With PBE, we obtain for wurtzite CdSe (P63mc) a unit-cell volume (4 atoms) of 119.5 Å³ and a volume per atom of 29.87 Å³.